Computed values

r2SCAN predicts that Ca₃Bi₂O₇ [Cmc2₁] has an ωp of 2.10 eV, a vF,rms of 3.37 ×10⁵ m/s, an interconnect figure of merit ρλ of 41.2 ×10⁻¹⁶ Ω m², a smallest principal plasma frequency of 0.11 eV, a largest principal plasma frequency of 2.94 eV and a product of resistivity and electron mean free path along the most favourable axis of 20.8 ×10⁻¹⁶ Ω m².
r2SCAN gives TmPtIn [P-62m] a R(450 nm) of 51 %, a R(550 nm) of 49 %, a R(633 nm) of 47 % and a R(650 nm) of 45 %.
r²SCAN+D3(BJ) predicts that SnPtMo2S8 [P-6m2] (remark: without LO-TO splitting) has a highest optical phonon frequency at Γ of 443 cm^-1.
HSE06 gives BaSiF₆ [R-3] (on the lattice of SrSiF6) (remark: doubtful: it relaxed to a cell whose proportions differ from the given one's by over 8%) an onset of the high-absorption region (α ≥ 10/μm) of 10.75 eV, a reflectance at 589 nm of 2.291 %, a refractive index at a wavelength of 589 nm of 1.357, an extinction coefficient κ (λ = 589 nm) of 0.000, a refractive index at a wavelength of 193 nm of 1.404 and an extinction coefficient κ (λ = 193 nm) of 0.000.
r2SCAN gives Ni4Cu3Si [I4/mmm] an ωp of 5.39 eV, a vF,rms of 5.54 ×10⁵ m/s, an interconnect figure of merit ρλ of 9.69 ×10⁻¹⁶ Ω m², a smallest principal plasma frequency of 4.79 eV, a largest principal plasma frequency of 6.43 eV and a product of resistivity and electron mean free path along the most favourable axis of 6.92 ×10⁻¹⁶ Ω m².
r2SCAN gives the Y₂Mo₃Ge₄ (110) surface [P2₁/c] an electron work function of 2.92 eV.
r2SCAN gives Hg₂Mg₅S₄Se₃ [R3m] an electron effective mass of 0.19 m0.
r2SCAN gives CaPtAs [P-6m2] (on the lattice of LaPtAs) a resistivity ρ at 300 K of 30.3 μΩ·cm.
r²SCAN+rVV10 predicts that K3LaBi2S6 [C2/m] has a formation energy of -1.37 eV atom⁻¹.
r²SCAN+rVV10 with HSE06 band edges predicts that a SrTa₄O₁₁(10-12)/CaCl₂(010) junction has a valence band offset of SrTa₄O₁₁ with respect to CaCl₂ of -0.09 eV and a conduction band offset of SrTa₄O₁₁ with respect to CaCl₂ of -2.22 eV.
r²SCAN with HSE06 band edges predicts that a substitutional lithium impurity at the strontium site (LiSr) in SrMgF₄ [Cmc2₁] (in the growth that favours it most) (remark: further charges may be stable) has a ΔEf(q = +1) with the Fermi energy at the VBM of 1.26 eV, a ΔEf(q = 0) with the Fermi energy at the VBM of 0.98 eV and a ΔEf(q = -1) with the Fermi energy at the VBM of 3.68 eV.
r2SCAN predicts that La₃Rh₇B₂ [I4/mmm] has a bulk resistivity times mean free path along the axis where the product is largest of 91.8 ×10⁻¹⁶ Ω m² and a spin polarization of the current of -8 %.
r2SCAN predicts that LaMg2AuSn [I4mm] has an interband contribution to ε2 at 0.5 eV of 23, an interband contribution to ε2 at 0.75 eV of 39, an interband contribution to ε2 at 1 eV of 25, an interband contribution to ε2 at 1.25 eV of 27, an interband contribution to ε2 at 1.5 eV of 33 and an interband contribution to ε2 at 2 eV of 17.
r2SCAN predicts that Hf₅Rh₂B₁₂ [R-3m] has a calculated VBM–CBM gap of 0.00 eV.
r2SCAN predicts that Ti2V2CN [Imm2] has a resistivity ρ at 300 K of 33.3 μΩ·cm.
r2SCAN gives Mg2ZnAs2 [P3m1] (at 300 K) a lattice thermal conductivity (κl) along [100] of 2.1 W/mK, a b-axis lattice thermal conductivity of 2.1 W/mK and a lattice part of the thermal conductivity along c of 1.2 W/mK.
r²SCAN + spin-orbit coupling gives hole carriers in Be₄TeO₇ [F-43m] a peak relaxation-time-normalized power factor at 300 K of 27 ×10¹⁰ W/(m K² s), a peak relaxation-time-normalized power factor at 600 K of 43 ×10¹⁰ W/(m K² s) and a peak relaxation-time-normalized power factor at 900 K of 47 ×10¹⁰ W/(m K² s).
r2SCAN gives chalcopyrite AgInS₂ an electron Fröhlich parameter αe of 0.352, a polaron binding energy E_pol (electron) of 12 meV, an electron polaron mass of 0.14 m0, a hole Fröhlich coupling constant of 0.745, a binding energy of the hole polaron of 26 meV and an effective longitudinal optical phonon frequency of 34 meV.
r²SCAN+U predicts that ordered Mg₀.₇₅Zn₀.₂₅V₂O₄ [C2] (at 600 K) has a third-order anharmonic force in classically sampled thermal configurations as a percent of the harmonic force of 23, a four-phonon share of heat-carrying phonon scattering in per cent of 7 and a coherence contribution to lattice thermal conductivity in percent of 7.
r2SCAN predicts that CaTeO₄ [Pbcn] (at 600 K) has a κ_lat of 2.9 W/mK, a lattice thermal conductivity without isotope scattering of 2.9 W/mK, a polycrystalline lattice thermal conductivity (100 nm grain size) of 2.2 W/mK, a phonon thermal diffusivity of 1.1 mm²/s, an isochoric heat capacity per unit volume of 2.74 MJ/(m³ K) and a Cv-weighted anharmonic phonon linewidth as % of frequency of 3.3.
r²SCAN0 predicts that CaGeTe₂ [R-3m] (at 3 GPa) has a calculated VBM–CBM gap of 2.69 eV.
r²SCAN+rVV10 gives Hf4CoAg [P4/mmm] a cell volume per atom of 18.9 A^3/atom.
r²SCAN+rVV10 gives Na₃SbSe₃ [P2₁3] a ∂Eg/∂p of -42.4 meV/GPa, a calculated band gap volume deformation potential of 1.00 eV, a calculated dE_g^dir/d ln V of 1.12 eV and an incompressibility K of 23.6 GPa.
r²SCAN+rVV10 predicts that the KCl(100)/Ag₃PO₄(100) interface has a work per unit area to separate the interface into two free surfaces of 0.63 J/m2, a d_min (film–substrate) of 2.52 Å and a potential step due to the interface dipole of -1.71 eV.
r2SCAN gives Ca₃PuO₆ [R-3] an electron eff. mass (ab plane) of 41 m0.
r²SCAN with HSE06 band edges gives a native oxygen interstitial (Oᵢ) in calcium titanate-type MgAl₂O₄ (remark: further charges may be stable) an E_ZPL (hole capture, initial charge -1) of 4.27 eV, a reorganisation energy λ for hole capture by a centre of charge -1 of 2.59 eV, a mean phonon energy ħω for hole capture at q = -1 of 65 meV, a lower-bound Huang-Rhys factor for capture of a hole by the defect with charge -1 of 39.9, a classical barrier for nonradiative hole capture in charge state -1 of 0.27 eV and a PL band maximum ħω_max for radiative capture of a VBM hole in charge state -1 of 1.67 eV.
r²SCAN with HSE06 band edges gives a substitutional nitrogen impurity at the sulfur site (NS) in AgCuHgSiS₄ [I-4] (remark: further charges may be stable) an acceptor ionization energy (0/1-) of 0.58 eV and a charge-state transition level (0/1-) under the CBM of 0.88 eV.
r²SCAN+rVV10 predicts that Ag₃VSeS₃ [R3m] has a ∂Eg/∂p of 39.1 meV/GPa, a calculated band gap volume deformation potential of -1.01 eV, a calculated dE_g^dir/d ln V of -1.41 eV and an incompressibility K of 25.7 GPa.
r²SCAN+U predicts that Fe₂P₂O₇ [P2₁/c] has a single-crystal elastic constant C44 of 61.4 GPa, a single-crystal elastic constant C55 of 64.7 GPa, a single-crystal elastic constant C66 of 73.0 GPa, a single-crystal elastic constant C15 of 8.9 GPa, a single-crystal elastic constant C25 of -1.5 GPa and a single-crystal elastic constant C35 of 32.0 GPa.
vdW-DF-C09 predicts that the Ti₄VN₄ (001) surface [I4/m] (8.4 Å film) has a D(E) averaged from about 0.2 eV below to about 0.2 eV above EF of 0.500 states/eV per atom.
r2SCAN gives Rh₃Ga₂Al₂ [R-3m] a bulk resistivity times mean free path along the axis where the product is largest of 18.0 ×10⁻¹⁶ Ω m².
HSE06 gives a hydrogen–vacancy defect pair (Hᵢ–Va_Sn) in rutile SnO₂ (remark: v_Sn–H_i can rearrange into a lower defect; v_Sn(-4) may not be converged; v_Sn can rearrange into a lower defect) a binding energy for EF at the CBM (positive means attraction) of 3.37 eV.